DFT-r2SCAN gives a Cu4Y3Ge4(121) slab (space group Immm) (terminated by Cu over Ge) an E_surf of 1.27 J/m2. DFT-HSE06 gives an Al2Mo(001) slab (space group Cmcm) (5.5 Å thick film) (remark: doubtful: it includes the strain energy of another functional's geometry) an E_surf of 2.49 J/m2. DFT-r2SCAN gives an ordered HgAs1.5P0.5(110) slab (space group C2) (remark: may be polar) an E_surf of 0.46 J/m2. r²SCAN+U gives a MnNi3Mg3O8(100) slab (space group C2/m) an E_surf of 2.28 J/m2. DFT-r2SCAN gives a ZnCu2Ir(221) slab (space group P4/mmm) an E_surf of 1.96 J/m2. DFT-r2SCAN gives a Ni3MgO7(0001) slab (space group R-3c) (without spin polarization) an E_surf of 0.32 J/m2. DFT-r2SCAN gives an InY3S6(021) slab (space group Cmc2_1) an E_surf of 0.65 J/m2. DFT-r2SCAN predicts that a ZnSiB2O6(01-12) slab (space group R-3) has an E_surf of 1.18 J/m2. DFT-r2SCAN gives a WNb4Si3(411) slab (space group I4/mcm) an E_surf of 2.51 J/m2. r²SCAN+rVV10 predicts that the (02-21) surface of K6LiCu3Si2As6 (space group R32) has an E_surf of 0.53 J/m2. DFT-r2SCAN predicts that an Al5IrSc(001) slab (space group P4/mmm) has an E_surf of 1.51 J/m2. r²SCAN+rVV10 gives the (0001) surface of Mg2Al2Se4S (space group P-3m1) an E_surf of 0.12 J/m2. PET-MAD-S 1.6 (machine-learned potential) gives the (110) surface of Ta3Ag2 (space group I4/mmm) (9.5 Å film) an E_surf of 2.03 J/m2. DFT-r2SCAN gives a PtNb36Si23(102) slab (space group Pmm2) an E_surf of 2.43 J/m2. r²SCAN+D3(BJ) gives a pseudobrookite-type TiSc2O5(001) slab (5.0 Å thick film) an E_surf of 1.72 J/m2. DFT-HSE06 predicts that the (010) surface of BaRu2Ge2 (space group Fddd) (10.5 Å film) (remark: doubtful: it includes the strain energy of another functional's geometry) has an E_surf of 1.62 J/m2. r²SCAN+U predicts that a murdochite-type MnMg6O8(311) slab (remark: may be polar) has an E_surf of 2.18 J/m2. r²SCAN+rVV10 predicts that the (102) face of lead bromide iodide (PbIBr) (space group Pnma) has an E_surf of 0.30 J/m2. DFT-HSE06 gives a Sn6Co4Ca(001) slab (space group I-42m) (13.9 Å thick film) (remark: doubtful: it includes the strain energy of another functional's geometry) an E_surf of 1.21 J/m2. DFT-r2SCAN predicts that an Al2Mg5Ba(110) slab (space group Immm) has an E_surf of 0.78 J/m2. r²SCAN+rVV10 gives a Sn2NaAs2(01-18) slab (space group R-3m) an E_surf of 0.60 J/m2. DFT-r2SCAN predicts that an InNb5C2(011) slab (space group Immm) has an E_surf of 2.03 J/m2. r²SCAN+rVV10 predicts that a double perovskite AgTlCs2Cl6(110) slab (alternative termination) has an E_surf of 0.50 J/m2. r²SCAN+rVV10 predicts that the (102) face of scandium(III) telluride (Sc2Te3) (space group Fddd) has an E_surf of 0.59 J/m2. r²SCAN+SOC predicts that a ZnRh3Hf4(100) slab (space group I4/mmm) (6.9 Å thick film) (remark: doubtful: it includes the strain energy of another functional's geometry) has an E_surf of 1.65 J/m2. DFT-HSE06 gives the (11-20) surface of BaAgBi (space group P-6m2) (4.9 Å film) (remark: doubtful: it includes the strain energy of another functional's geometry) an E_surf of 0.57 J/m2. r²SCAN+rVV10 gives a ZB gallium arsenide(100) slab an E_surf of 1.11 J/m2. Experiment gives GaAs (F-43m) a surface energy of 0.73 J/m² (single crystal, (110) face, indentation bend fracture). DFT-r2SCAN predicts that the (100) surface of CsAu2Sn2 (space group C2/m) has an E_surf of 0.22 J/m2. DFT-r2SCAN gives a Rh3NdSi2(110) slab (space group Imma) (terminated by a half-occupied layer of Rh over Si) an E_surf of 2.00 J/m2. DFT-r2SCAN gives an Ag5PO4Se(100) slab (space group P4/nmm) (terminated by 2 Ag over O) an E_surf of 0.47 J/m2. DFT-r2SCAN predicts that the (101) face of rubidium ruthenate (Rb2RuO4) (space group Pnma) (terminated by a half-occupied layer of O over a half-occupied layer of O and RuO2) has an E_surf of 0.31 J/m2. DFT-r2SCAN predicts that the (010) surface of BaCuO2 (space group Cmcm) (ending in O over Ba) has an E_surf of 0.54 J/m2.